Simulation summary

DFT-r2SCAN predicts that LuBiS3 (R3c) has a conventional cell volume (hexagonal axes) of 766.5 Å³ and a number of formula units Z of 6. DFT-PBE gives KSrCoH6 (F-43m) a unit-cell volume of 438.5 Å³, a number of atoms in the cell of 36 and a volume per atom of 12.18 Å³. vdW-DF3-opt2 gives Y2SSeH2 (P-3m1) a unit cell volume (Z = 1) of 93.82 Å³. DFT-PBEsol predicts that Mn3Co5RuBi3 (Imm2) has a conventional cell volume (24 atoms) of 343.0 Å³. r²SCAN+U gives SrMnNpO5 (P-1) a unit cell volume (Z = 2) of 243.2 Å³. r²SCAN+rVV10 predicts that ScICl4 (C2/m) has a unit-cell volume (Z = 2) of 334.4 Å³. DFT-PBEsol predicts that SnSi4 (C2/m) has a volume of the conventional unit cell of 449.4 Å³, a number of atoms in the cell of 20 and a volume per atom of 22.47 Å³. DFT-r2SCAN predicts that MgSc3O (Cmcm) has a unit-cell volume (20 atoms) of 370.4 Å³ and a volume per atom of 18.52 Å³.